| Formula | Symmetry | Functional | Energy above hull [meV/atom] | Cohesive energy [eV/atom] | States at Fermi level [per eV per atom] | Unenhanced Sommerfeld coefficient [mJ/(mol K²)] | Density [g/cm³] | Formation energy with spin-orbit coupling [eV/atom] |
|---|---|---|---|---|---|---|---|---|
| tetragonal Fe₄MgPt₅ | P4/mmm, No. 123 | DFT-r2SCAN | 22 | 5.31 | 0.57 | 13.3 | 14.3 | -0.415 |
| hexagonal IrRh₂Zn₃Zr₃ | P-62m, No. 189 | DFT-r2SCAN | 97 | 5.05 | 0.69 | 14.58 | 9.50 | -0.661 |